Computed values

Hf2CN (P4/mmm, tetragonal) / CHGNet 0.3.0 (machine-learned potential) / volume of the conventional unit cell 48.36 Å³ / number of atoms in the cell 4
CdCuBi4S8 (C2/m) / DFT (r2SCAN) / volume of the conventional unit cell 678.4 Å³ / number of formula units Z 2
alpha-quartz BeF2 (P3_121, trigonal) / DFT (r2SCAN) / volume of the conventional unit cell 97.74 Å³ / number of formula units Z 3 / volume per atom 10.86 Å³
MgPb4S3Se2 (Cm, monoclinic) / DFT-PBE / volume of the conventional unit cell 532.3 Å³ / number of atoms in the cell 20